DFT results

## RbLiGeF6 in P312, #149
DFT (r2SCAN) results
conventional cell volume (Z = 1): 137.6 Å³
volume per atom: 15.29 Å³

## W2IrPt in Pmmm
MACE-MPA-0 (machine-learned potential) results
conventional cell volume (Z = 1): 61.31 Å³
volume per atom: 15.33 Å³